First-principles data

## alpha-quartz SiO2 in P3221, S on O's site next to interstitial K
r²SCAN results
remark: S_O–K_i(+1) is lower with its parts further apart; the host may rearrange around S_O–K_i(-1)
(+/-) transition level above the valence band: 5.42 eV

## SrCa<sub>2</sub>Te<sub>3</sub> in Immm, Li incorporated on the Sr sublattice
HSE06 results
remark: further charges may be stable
(0/-) acceptor level above the valence band: 0.05 eV
(0/-) acceptor level below the conduction band: 2.28 eV

## HgBeSe<sub>2</sub> in Pna2<sub>1</sub>, F incorporated on the Se sublattice, 4a (0.05, 0.6, 0.67)
HSE06 results
(+/-) transition level above the valence band: 1.38 eV
(+/-) transition level below the conduction band: 0.54 eV

## Sr2SnO4 in Cmce, Gd on Sr's site
HSE06 results
remark: further charges may be stable; 4f levels left out
(+/-) transition level above the valence band: 4.55 eV
(+/-) transition level below the conduction band: 0.05 eV

## Ca2Mg(PO4)2·2H2O in P-1, Mg vacancy
HSE06 results
(2+/+) double donor level above the valence band: 0.38 eV
(2+/+) double donor level below the conduction band: 7.09 eV
(+/0) donor level above the valence band: 1.18 eV
(+/0) donor level below the conduction band: 6.30 eV
(0/2-) transition level above the valence band: 1.78 eV
(0/2-) transition level below the conduction band: 5.69 eV

## Na<sub>4</sub>AgF<sub>5</sub> in Immm, S incorporated on the F sublattice, 2d site at (0.5, 0, 0.5)
HSE06 results
remark: further charges may be stable
(0/-) acceptor level above the valence band: 1.49 eV
(0/-) acceptor level below the conduction band: 2.19 eV

## AgNb<sub>3</sub>O<sub>8</sub> in Ibam, O interstitial
r²SCAN with HSE06 band edges results
remark: further charges may be stable
(+/0) donor level above the valence band: 1.11 eV
(+/0) donor level below the conduction band: 1.93 eV
(0/2-) transition level above the valence band: 1.64 eV

## spinel AgIn<sub>5</sub>S<sub>8</sub>, Ag interstitial
HSE06 results
(+/0) donor level above the valence band: 0.94 eV
(+/0) donor level below the conduction band: 0.01 eV

## trisodium arsenide (Na<sub>3</sub>As) in P6<sub>3</sub>/mmc, C incorporated on the As sublattice
r²SCAN with HSE06 band edges results
(2+/+) double donor level above the valence band: 0.53 eV
(2+/+) double donor level below the conduction band: 0.21 eV
(+/0) donor level above the valence band: 0.69 eV
(+/0) donor level below the conduction band: 0.05 eV

## NaCl-type calcium monoselenide, Ca interstitial
HSE06 results
remark: further charges may be stable
(2+/+) double donor level above the valence band: 2.79 eV
(2+/+) double donor level below the conduction band: 0.18 eV
(+/0) donor level above the valence band: 2.92 eV
(+/0) donor level below the conduction band: 0.05 eV

## silver(I) hexafluoroantimonate (AgSbF<sub>6</sub>) in Ia-3, O incorporated on the F sublattice
r²SCAN with HSE06 band edges results
remark: further charges may be stable
(0/-) acceptor level above the valence band: 2.30 eV
(0/-) acceptor level below the conduction band: 1.43 eV

## KNa<sub>2</sub>YSi<sub>6</sub>O<sub>15</sub> in Imma, N incorporated on the O sublattice, Wyckoff site 8h, x = 0, y = 0.12, z = 0.41
r²SCAN with HSE06 band edges results
remark: further charges may be stable
(0/-) acceptor level above the valence band: 2.85 eV
(0/-) acceptor level below the conduction band: 3.86 eV

## DyAl<sub>3</sub>Cl<sub>12</sub> in P3<sub>1</sub>12, Zr incorporated on the Dy sublattice
HSE06 results
remark: 4f levels left out
(+/0) donor level above the valence band: 2.48 eV
(+/0) donor level below the conduction band: 3.22 eV
(0/-) acceptor level above the valence band: 4.90 eV
(0/-) acceptor level below the conduction band: 0.80 eV

## LaY<sub>7</sub>O<sub>12</sub> in C2/c, Zr incorporated on the Y sublattice, on the 4b lattice site at 0, 0.5, 0
HSE06 results
remark: further charges may be stable
(+/0) donor level above the valence band: 4.93 eV
(+/0) donor level below the conduction band: 0.63 eV
(0/-) acceptor level above the valence band: 5.44 eV
(0/-) acceptor level below the conduction band: 0.13 eV

## CdInAsS in R3m, Ni incorporated on the In sublattice
r²SCAN+rVV10 with HSE06 band edges results
(0/-) acceptor level above the valence band: 0.44 eV
(0/-) acceptor level below the conduction band: 0.48 eV

## Ba3MgTa2O9 in P-3m1, N on O's site, site 3e at 0.5 0 0
HSE06 results
(2+/0) transition level above the valence band: 1.43 eV
(2+/0) transition level below the conduction band: 3.42 eV
(0/-) acceptor level above the valence band: 1.82 eV
(0/-) acceptor level below the conduction band: 3.04 eV

## LaPdSbO<sub>6</sub> in P312, N incorporated on the O sublattice
r²SCAN with HSE06 band edges results
(0/-) acceptor level above the valence band: 2.50 eV
(0/-) acceptor level below the conduction band: 1.05 eV

## Mg<sub>2</sub>HgSe<sub>3</sub> in Cc, Mg vacancy, 4a (0.0, 0.25, 0.5)
r²SCAN+rVV10 with HSE06 band edges results
(-/2-) double acceptor level above the valence band: 1.26 eV
(-/2-) double acceptor level below the conduction band: 0.94 eV

## amorphous SnO2, Al on Sn's site, mean over sites
HSE06 results
remark: this method failed its lab check; a learned potential made the glass
(0/-) acceptor level above the valence band: 0.98 eV
(0/-) acceptor level below the conduction band: 1.33 eV

## antifluorite disodium selenide, Ca incorporated on the Na sublattice
r²SCAN+rVV10 with HSE06 band edges results
(+/0) donor level above the valence band: 2.96 eV
(+/0) donor level below the conduction band: 0.09 eV

## tetradymite-type Sb<sub>2</sub>Te<sub>2</sub>Se, Sn incorporated on the Sb sublattice
HSE06 results
(0/-) acceptor level above the valence band: 0.00 eV
(0/-) acceptor level below the conduction band: 0.35 eV

## Ti<sub>2</sub>Pt<sub>2</sub>SnSi in Pm, P incorporated on the Si sublattice, on the 1b lattice site at 0.12, 0.5, 0.88
HSE06 results
remark: further charges may be stable
(+/0) donor level above the valence band: 1.15 eV
(+/0) donor level below the conduction band: 0.29 eV

## chalcopyrite CuInS2 in I-42d, Mg on Cu's site
r²SCAN with HSE06 band edges results
(+/0) donor level above the valence band: 1.18 eV
(+/0) donor level below the conduction band: 0.01 eV

## SrSnSi<sub>3</sub>O<sub>9</sub> in P-6c2, O vacancy, Wyck. 6k, x/a = 0.42, y/b = 0.29, z/c = 0.25
HSE06 results
remark: further charges may be stable
(2+/0) transition level above the valence band: 2.59 eV
(2+/0) transition level below the conduction band: 3.14 eV